| Crystal | Symmetry | System | Method | Result |
|---|---|---|---|---|
| Al1 Bi1 S5 Sr2 | Cmc2_1 | at 300 K | r2SCAN meta-GGA | cutoff frequency for 50% of the phonon heat transport in 100 nm grains 50 1/cm; cutoff frequency for 90% of the phonon heat transport in 100 nm grains 285 1/cm |
| Ca1 Ni1 O12 P4 | C2/c | at 300 K | r2SCAN+U | cutoff frequency for 50% of the phonon heat transport in 100 nm grains 67 1/cm |